Calculated properties

* Au7 Ba2 Sb1 (space group No. 115): r²SCAN electric field gradient (EFG) V_zz at barium nuclei 3.42 ×10²¹ V/m², EFG asymmetry parameter η at the Ba site 0.29, magnitude of C_Q(Ba) 19.5 MHz, highest Ba NQR frequency 9.88 MHz, electric field gradient (EFG) V_zz at antimony nuclei -22.9 ×10²¹ V/m², EFG asymmetry parameter η at the Sb site 0.00